Calculated properties

Ba₂TiS₄ [P2₁/m], electron carriers / r²SCAN+SOC / Seebeck coefficient α for a doping density of 1e+18/cm³ at 900 K -744 μV/K / Seebeck coefficient α for a doping density of 1e+19/cm³ at 900 K -546 μV/K / Seebeck coefficient α for a doping density of 1e+20/cm³ at 900 K -348 μV/K / Seebeck coefficient α for a doping density of 1e+21/cm³ at 900 K -161 μV/K